Pd2Hg5 (P4/mbm); DFT (r2SCAN); energy above the ground-state hull 55 meV atom⁻¹; cohesive energy E<sub>c</sub> 1.61 eV atom⁻¹; DOS at the Fermi level 0.42 per eV per atom; bare electronic specific heat coefficient γ 6.93 mJ/(mol K²); crystallographic density D<sub>x</sub> 14.23 g/cm³; formation energy per atom including spin-orbit coupling -0.137 eV atom⁻¹
Ba<sub>2</sub>SrRuO<sub>6</sub> (Fm-3m); DFT (r2SCAN); energy above the ground-state hull 14 meV atom⁻¹; cohesive energy E<sub>c</sub> 5.26 eV atom⁻¹; DOS at the Fermi level 0.64 per eV per atom; bare electronic specific heat coefficient γ 15.1 mJ/(mol K²); crystallographic density D<sub>x</sub> 5.95 g/cm³
CoAl (P3m1), (11-20) facet, 5.3 Å film; PBEsol+DMFT; linear specific heat coefficient γ 28.14 mJ/(mol K²)
CaCo<sub>2</sub>As<sub>2</sub> (I4/mmm); DFT (r2SCAN); heat capacity at 50 K and constant volume 26.5 J/(mol K); heat capacity at 100 K and constant volume 71.5 J/(mol K); heat capacity at 200 K and constant volume 106.5 J/(mol K); heat capacity at 298 K and constant volume 116.0 J/(mol K); heat capacity at 600 K and constant volume 122.5 J/(mol K); heat capacity at 1000 K and constant volume 124.0 J/(mol K)
β-Mn-type Mo<sub>3</sub>Co<sub>2</sub>N; DFT (r2SCAN); energy above the ground-state hull 35 meV atom⁻¹; cohesive energy E<sub>c</sub> 5.34 eV atom⁻¹; DOS at the Fermi level 0.73 per eV per atom; bare electronic specific heat coefficient γ 10.32 mJ/(mol K²); crystallographic density D<sub>x</sub> 9.54 g/cm³
ScPd6Cu (Fm-3m); DFT (r2SCAN); energy above the ground-state hull 55 meV atom⁻¹; cohesive energy E<sub>c</sub> 4.50 eV atom⁻¹; DOS at the Fermi level 0.81 per eV per atom; bare electronic specific heat coefficient γ 15.20 mJ/(mol K²); crystallographic density D<sub>x</sub> 10.36 g/cm³
Hf<sub>2</sub>TiN<sub>2</sub> (C2/m), (0 0 1) facet, 5.6 Å film; PBEsol+DMFT; linear specific heat coefficient γ 6.430 mJ/(mol K²)
MoPt<sub>3</sub> (I4/mmm); DFT (r2SCAN); energy above the ground-state hull 34 meV atom⁻¹; cohesive energy E<sub>c</sub> 5.95 eV atom⁻¹; DOS at the Fermi level 0.66 per eV per atom; bare electronic specific heat coefficient γ 6.24 mJ/(mol K²); crystallographic density D<sub>x</sub> 18.63 g/cm³; formation energy per atom including spin-orbit coupling -0.268 eV atom⁻¹
ordered YGa<sub>0.5</sub>Al<sub>0.5</sub> (P2<sub>1</sub>/m); DFT (r2SCAN); energy above the ground-state hull 4 meV atom⁻¹; cohesive energy E<sub>c</sub> 4.29 eV atom⁻¹; DOS at the Fermi level 0.58 per eV per atom; bare electronic specific heat coefficient γ 2.74 mJ/(mol K²); crystallographic density D<sub>x</sub> 4.62 g/cm³
Ag<sub>5</sub>SbSe<sub>5</sub> (C2/m); DFT (r2SCAN); energy above the ground-state hull 59 meV atom⁻¹; cohesive energy E<sub>c</sub> 2.79 eV atom⁻¹; DOS at the Fermi level 0.37 per eV per atom; bare electronic specific heat coefficient γ 9.7 mJ/(mol K²); crystallographic density D<sub>x</sub> 6.97 g/cm³; formation energy per atom including spin-orbit coupling -0.101 eV atom⁻¹
TiOsTe (F-43m); DFT (PBEsol); lowest ω<sub>opt</sub>(Γ) (< 0 if imaginary) 194.7 cm-1; direction-averaged CLTE at 300 K 6.739 ×10⁻⁶ K⁻¹; Grüneisen γ(300 K) 1.753; C<sub>p</sub>(300 K) 70.47 J/(mol K); standard entropy at 298.15 K 93.15 J/(mol K)
Y2Ir2Zn15 (R-3m); DFT (r2SCAN); energy above the ground-state hull 41 meV atom⁻¹; cohesive energy E<sub>c</sub> 2.66 eV atom⁻¹; DOS at the Fermi level 0.28 per eV per atom; bare electronic specific heat coefficient γ 12.7 mJ/(mol K²); crystallographic density D<sub>x</sub> 8.75 g/cm³; formation energy per atom including spin-orbit coupling -0.314 eV atom⁻¹
SrMg<sub>2</sub>Au<sub>2</sub>Ga<sub>2</sub> (R-3m); DFT (r2SCAN); energy above the ground-state hull 29 meV atom⁻¹; cohesive energy E<sub>c</sub> 3.11 eV atom⁻¹; DOS at the Fermi level 0.41 per eV per atom; bare electronic specific heat coefficient γ 6.72 mJ/(mol K²); crystallographic density D<sub>x</sub> 7.26 g/cm³; formation energy per atom including spin-orbit coupling -0.602 eV atom⁻¹
amorphous Ge31Si9Te43S17; r²SCAN+rVV10 (remark: a learned potential made the glass); vibrational entropy at 300 K 4.86 k_B per atom; zero-point energy 29.7 meV atom⁻¹
vacancy-ordered double perovskite Cs2TeCl6 (Fm-3m); r²SCAN+rVV10; phonon entropy at 50 K 77.4 J/(mol K); phonon entropy at 100 K 176.4 J/(mol K); phonon entropy at 200 K 308.7 J/(mol K); phonon entropy at 298 K 393.3 J/(mol K); phonon entropy at 600 K 547.2 J/(mol K); phonon entropy at 1000 K 661.5 J/(mol K)
Zn<sub>2</sub>As<sub>2</sub>O<sub>7</sub> (C2/c); r²SCAN, quasi-harmonic to first order, at constant pressure, with the electrons' part, if any; C<sub>P</sub> (r²SCAN, T = 300 K) 204 J/(mol K)